First-principles data

[r2SCAN+rVV10] Ga2S3 [I41md], at 300 K: cubic anharmonicity of the forces at classical thermal amplitudes as a percentage of the harmonic term = 18, percentage contribution of four-phonon processes to the scattering of heat-carrying phonons = 21, percentage of κ_lat carried by phonon coherences = 2